Computed values

r2SCAN predicts that monoclinic RbTi3N4 (space group P21/c) has a conventional cell volume (32 atoms) of 516.5 Å³ and a volume per atom of 16.14 Å³.
PBEsol+D3(BJ) gives tetragonal BeZn3Se4 (space group I-42m) a cell volume V of 324.0 Å³ and a number of formula units Z of 2.